GGA-PBEsol predicts that simple cubic As has a cell volume (1 atom) of 19.50 Å³ and a volume per atom of 19.50 Å³.